First-principles data

L12 Ag3Au [Pm-3m] / GGA-PBEsol / volume of the conventional unit cell: 66.73 Å³ / number of formula units Z: 1
Sn3GeSi6 [R3m] / HSEsol / volume of the conventional unit cell (hexagonal axes, 30 atoms): 719.0 Å³
Ta4Si3Ge [Pmmm, no. 47] / rev-vdW-DF2 / volume of the conventional unit cell (8 atoms): 128.3 Å³
CaS2O6 [R-3, no. 148] / r²SCAN / volume of the conventional unit cell (hexagonal axes): 446.9 Å³ / number of formula units Z: 3
Np3Li2NaS6 [C2/m, no. 12] / r²SCAN / volume of the conventional unit cell: 541.7 Å³ / number of formula units Z: 2
PdRuNb14 [Cmmm, no. 65] / r²SCAN / volume of the conventional unit cell: 558.7 Å³ / number of formula units Z: 2 / volume per atom: 17.46 Å³
C10H12Ag2N2O6S8 [P21/c, no. 14] / r²SCAN+rVV10 / volume of the conventional unit cell (80 atoms): 994.4 Å³ / volume per atom: 12.43 Å³
MgPbF4 [Cmc21, no. 36] / PBE0 / volume of the conventional unit cell (Z = 4): 331.9 Å³
Cu2MgSiS2TeSe [Cc, no. 9] / PET-OMat-S (machine-learned potential) / volume of the conventional unit cell (Z = 4): 713.7 Å³ / volume per atom: 22.30 Å³
TiNb5N6 [P-6m2] / vdW-DF2 / volume of the conventional unit cell: 135.9 Å³ / number of formula units Z: 1 / volume per atom: 11.32 Å³
PbSO4 [I41/amd] / r²SCAN / volume of the conventional unit cell (24 atoms): 352.8 Å³ / volume per atom: 14.70 Å³
wurtzite HgSe / LDA / volume of the conventional unit cell (4 atoms): 112.8 Å³
ZnCd3S3Se [Amm2] / r²SCAN / volume of the conventional unit cell: 394.7 Å³ / number of formula units Z: 2 / volume per atom: 24.67 Å³
InCdTlI5Br [P1, no. 1] / r²SCAN / volume of the conventional unit cell: 371.6 Å³ / number of atoms in the cell: 9
VPdCuO6 [P21/m, no. 11] / r²SCAN / volume of the conventional unit cell (18 atoms): 226.4 Å³
Zn2Cu4SiGeS8 [Amm2, no. 38] / r²SCAN / volume of the conventional unit cell: 582.3 Å³ / number of atoms in the cell: 32
GaIn3Te4 [Pm, no. 6] / PBE+D3(BJ) / volume of the conventional unit cell (8 atoms): 267.4 Å³
NaAgIn2Se2S2 [R-3m] / r²SCAN / volume of the conventional unit cell (hexagonal axes, 24 atoms): 526.3 Å³ / volume per atom: 21.93 Å³
CuO [P42/m, no. 84] / HSE / volume of the conventional unit cell: 161.1 Å³ / number of atoms in the cell: 16 / volume per atom: 10.07 Å³
ZnCuTb [Imm2, no. 44] / GGA-PBE / volume of the conventional unit cell: 229.3 Å³ / number of formula units Z: 4
RuScBa2O6 [Fm-3m, no. 225] / LDA (remark: not the ground state; doubtful) / volume of the conventional unit cell (Z = 4): 513.1 Å³ / volume per atom: 12.83 Å³
TiZrSe4Br4 [C2, no. 5] / MACE-MPA-0+D3(BJ) (machine-learned potential) / volume of the conventional unit cell (20 atoms): 522.9 Å³
rock-salt TiN [Fm-3m] / revTPSS / volume of the conventional unit cell: 76.34 Å³ / number of formula units Z: 4
Nb5W [Cmmm] / PET-OMAD-S (machine-learned potential) / volume of the conventional unit cell: 206.5 Å³ / number of atoms in the cell: 12